Calculated properties

Al2GeO5 (Cmcm) by MACE-MPA-0+D3(BJ) (machine-learned potential) => volume of the conventional unit cell (32 atoms) 320.0 Å³
TiWC2 (Pmm2) by MACE-MPA-0 (machine-learned potential) => volume of the conventional unit cell (Z = 1) 41.86 Å³
Ga3Al2PSb4 (R3m) by DFT (PBEsol) => volume of the conventional unit cell (hexagonal axes) 812.6 Å³, number of formula units Z 3
FeSi (Pm-3m) by DFT (PBEsol) => volume of the conventional unit cell (Z = 1) 20.68 Å³
La6Ir4Pd (I-42m) by DFT (r2SCAN) => volume of the conventional unit cell (22 atoms) 565.8 Å³, volume per atom 25.72 Å³
LiBiBr6 (R-3) by DFT (PBEsol) => volume of the conventional unit cell (hexagonal axes) 681.5 Å³, number of atoms in the cell 24
BaHf2N3 (P-3m1) by DFT (r2SCAN) => volume of the conventional unit cell 85.26 Å³, number of atoms in the cell 6
rhombohedral AsI3 (R-3) by DFT (r2SCAN) => volume of the conventional unit cell (hexagonal axes, Z = 6) 1025 Å³
Rb4OCl (C2/c) by r²SCAN+rVV10 => volume of the conventional unit cell 1033 Å³, number of atoms in the cell 24, volume per atom 43.06 Å³
thortveitite-type magnesium pyroarsenate by DFT (PBE) => volume of the conventional unit cell (Z = 2) 271.9 Å³
RbGaO2 (I-42d) by DFT (r2SCAN) => volume of the conventional unit cell (Z = 4) 261.0 Å³
Ta5GaSn2 (I4/mcm) by r²SCAN+rVV10 => volume of the conventional unit cell 574.4 Å³, number of atoms in the cell 32
C12H4F4Br2O2 (P-1) by PET-MAD-S 1.6+D3(BJ) (machine-learned potential) => volume of the conventional unit cell (24 atoms) 310.4 Å³
SrMgZn2(NH2)3F5 (P1) by DFT (r2SCAN) => volume of the conventional unit cell 228.2 Å³, number of formula units Z 1
W3Ge (Pm-3n) by DFT (r2SCAN) => volume of the conventional unit cell (8 atoms) 122.7 Å³
Bi2Se2S (Pnma) by vdW-DF-cx => volume of the conventional unit cell 532.2 Å³, number of atoms in the cell 20